Computed values

Formula; Space group; expt.; Method; Result
Cl6 K2 Sn1 Tl2; C2/m; -; r²SCAN+rVV10; volume per atom 32.6 Å³/atom
ZnTe; Cmcm; "ZnTe (F-43m): shear modulus 23.5 GPa, Young's modulus 61.1 GPa, Poisson's ratio 0.3, bulk modulus 50.9 GPa; ZnTe (zincblende, F-43m): density 5.72 g/cm³ (300 K)"; r²SCAN+rVV10; "modulus of rigidity 21.9 GPa; E 55.3 GPa; Poisson coefficient 0.26; density 6.60 g/cm3; bulk modulus 30.5 GPa; universal anisotropy index A^U 2.0"